crystal, space group, method, "mean atomic volume at T = 300 K (r²SCAN, lattice vibrations included) [Å³/atom]"
cubic Ca3LaPd4, Im-3m, "r2SCAN, at 300 K with vibrations", 22.69
orthorhombic Ca3ErGa2, Pmc21, "r2SCAN, at 300 K with vibrations", 28.07